Y2CTe [P63/mmc]
functional: r²SCAN
cell volume (8 atoms): 179.6 Å³
volume per atom: 22.45 Å³

GaSr<sub>4</sub>P<sub>4</sub> [P4<sub>2</sub>/nmc]
functional: r2SCAN+rVV10
cell volume: 486.4 Å³
number of formula units Z: 2
volume per atom: 27.02 Å³

Co<sub>4</sub>NiTi [F-43m]
functional: MACE-MPA-0 (machine-learned potential)
cell volume (Z = 4): 287.8 Å³
volume per atom: 11.99 Å³

Cd<sub>2</sub>SiGeP<sub>2</sub>Bi<sub>2</sub> [C2]
functional: GGA-PBEsol
cell volume: 427.9 Å³
number of formula units Z: 2

Te<sub>4</sub>I<sub>4</sub>Br<sub>4</sub> [I-4]
functional: r2SCAN+D4
cell volume: 1011 Å³
number of formula units Z: 2

SrHgSn [P63mc]
functional: r2SCAN+rVV10
cell volume (Z = 2): 171.5 Å³

Zn2FeAl3O8 [R-3m]
functional: r2SCAN+U
cell volume (hexagonal axes): 409.5 Å³
number of formula units Z: 3

Ga<sub>2</sub>Ca<sub>2</sub>O<sub>2</sub>Se<sub>3</sub> [P-3m1]
functional: optB86b-vdW
cell volume (Z = 1): 188.3 Å³

PtSiP<sub>2</sub> [P-4m2]
functional: r2SCAN-L
cell volume (4 atoms): 73.49 Å³

AlNaSe<sub>2</sub>S [Cm]
functional: PET-OMAD-S (machine-learned potential)
cell volume: 232.0 Å³
number of atoms in the cell: 10

AuAg<sub>2</sub>K<sub>3</sub>Cl<sub>6</sub> [C2/m]
functional: r²SCAN
cell volume: 887.1 Å³
number of formula units Z: 2
volume per atom: 36.96 Å³

Al3BP3As [Pmm2]
functional: PET-OMat-S+D3(BJ) (machine-learned potential)
cell volume: 146.4 Å³
number of atoms in the cell: 8
volume per atom: 18.30 Å³